Formula & Symmetry & Case & Method & Remark & Result \\
\hline
MoRhP & Pnma & - & r²SCAN & - & TCR at room temperature 0.38 % per K; specific electrical resistance at 77 K 7.4 μΩ-cm; lowest 8 nm nanowire resistivity among the three axes at room temperature 54 μΩ-cm; current-weighted electron mean free path at room temperature 5.4 nm; Drude momentum relaxation time at room temperature 15 fs; Wiedemann–Franz estimate of κ_e at room temperature 12 W m⁻¹ K⁻¹ \\
TaO2(100)/c-BN(110) interface & - & - & r2SCAN+rVV10 with HSE06 band edges & this method failed a lab check: a barrier's change between two metals on one substrate & E_c − E_F at the interface 3.39 eV; E_F − E_v at the interface 2.40 eV \\
SrMg5In2(010) & Immm & 8.7 Å thick film & r2SCAN+D3(BJ) & doubtful & density of states within about 0.2 eV of the Fermi energy 0.497 states/eV per atom \\
WPt & Pmma & - & r²SCAN & - & total EPC strength λ 0.346; electron mean free path at room temperature 7.330 nm \\
ordered Mg0.5Cd0.5Se & P3m1 & - & r2SCAN+rVV10 & - & distance to the convex hull 13 meV per atom; cohesive energy 3.22 eV/atom; density 4.49 g/cm3 \\
AcCuPuO6 & C2 & - & r²SCAN & - & net magnetic moment μ 0.00 μ_B/atom \\
C20H20CoN2O8 & P-1 & - & r2SCAN+rVV10 & - & 24 component of the elastic stiffness tensor in Voigt notation 0.8 GPa; 25 component of the elastic stiffness tensor in Voigt notation -0.9 GPa; 26 component of the elastic stiffness tensor in Voigt notation -1.1 GPa; 34 component of the elastic stiffness tensor in Voigt notation 31.5 GPa; 35 component of the elastic stiffness tensor in Voigt notation -9.5 GPa; 36 component of the elastic stiffness tensor in Voigt notation -3.7 GPa \\
ordered Zn0.25Cd0.75P2 & P1 & - & r²SCAN & - & mean clamped-ion dielectric constant 8.862; mean long-wavelength refractive index 2.977 \\
LaAlO3 & R-3c & Zr migration by the interstitial mechanism, rhombohedral, charge +4 & r²SCAN & In r2SCAN a form with the displaced host atom further from the guest, or the host further rearranged, lies up to 0.5 eV below the lowest compact form & E_mig for 3D diffusion 3.02 eV \\
TiSi2C3 & P6_3mc & ε_[0001] = +3%, uniaxial & ωB97X & - & computed minimum vertical band gap 6.683 eV \\
MgHf2Mo & P4/mmm & - & r²SCAN & - & N(E_F) including spin-orbit coupling 0.71 per eV per atom \\
V2NiGe & P4/mmm & - & r²SCAN & - & volume-normalised absorption cross-section of a small spherical particle in water over 400–700 nm 13 μm²/μm³; volume-normalised absorption cross-section of a small spherical particle in water over 700–1350 nm 4.4 μm²/μm³ \\